DFT results

Crystal	Symmetry	Case	Functional	Remark	Result
ScPTe	P4/nmm	-	hybrid DFT (HSE06)	-	formation energy -1.1 eV/atom
quartz (SiO2)	P3221, #154	carbon–hafnium defect pair (CO–HfSi)	hybrid DFT (HSE06)	C_O–Hf_Si(-2) has rearranged away from the named sites	binding energy (positive if they attract) (C_O(-2) + Hf_Si(0) → C_O–Hf_Si(-2)) 1.28 eV
FeAsS	P21/c	P on S's site	r2SCAN with HSE06 band edges	-	transition level above valence band (0/-1) 0.55 eV; transition level below conduction band (0/-1) 0.73 eV
LaMg3As3	R-3, #148	absolute temperature 300 K	r2SCAN+rVV10	-	cubic forces at classical thermal displacements percent of harmonic 19; four phonon percent of heat carrying phonons scattering 3; tunnelling percent of conductivity 3